DFT results

Calculations on RbMg3Co2In6 in P6/mmm with PBEsol+DMFT at 600 K with a fixed double counting, paramagnetic yield a gap in the paramagnetic DMFT spectral function of 0.0 eV, a ratio of the DMFT effective mass to the band mass of 1.5, a DMFT Sommerfeld coefficient Cel/T per formula unit of 26.5 mJ/(mol K²), a largest unscreened (instantaneous) local moment along one axis within DMFT of 1.39 Bohr magnetons and a largest PM-state long-lived site magnetic moment along one axis calculated with DMFT of 0.4 Bohr magnetons.
With r2SCAN meta-GGA, we obtain for Al₂ScSi₂ in P-3m1 a total magnetic moment per atom of 0.00 μB per atom.